Simulation summary

With HSE06+D3, we obtain for Hf2N2IBr (Pmm2, #25) a cell volume of 130.0 Å³, a number of formula units Z of 1 and a volume per atom of 21.67 Å³.
With LDA, we obtain for NbWSe3Te (P3m1, #156) a cell volume of 128.1 Å³ and a number of atoms in the cell of 6.
With r²SCAN, we obtain for YCo3Ni2 (P6/mmm) a cell volume (Z = 1) of 81.84 Å³.
With GGA-PBEsol, we obtain for Mg3Y2Mn (P4/mmm) a cell volume of 140.1 Å³ and a number of formula units Z of 1.
Calculations on Mg2Au3SbO6 (C2/m, #12) with HSE yield a cell volume (Z = 2) of 311.8 Å³.
Calculations on SiS2-type BeI2 with SevenNet-l3i5+D3(BJ) (machine-learned potential) yield a cell volume of 373.7 Å³ and a number of formula units Z of 4.
With GGA-PBEsol, we obtain for Ni4Cu (C2/m, #12) (remark: doubtful: it relaxed to a cell whose proportions differ from the given one's by over 8%) a cell volume (Z = 2) of 105.4 Å³.
Calculations on RuPt4 (I4/mmm, #139) with GGA-PBE yield a cell volume of 151.9 Å³, a number of atoms in the cell of 10 and a volume per atom of 15.19 Å³.